According to PET-OMat-S (machine-learned potential), In₂AlN₂As (space group P3m1, No. 156) has a cell volume V of 215.8 Å³, a number of formula units Z of 2 and a volume per atom of 17.99 Å³.
At the DFT-PBEsol level, Zr₃IrZnNiAl₃ (space group P6̄, No. 174) shows a cell volume V (9 atoms) of 149.0 Å³.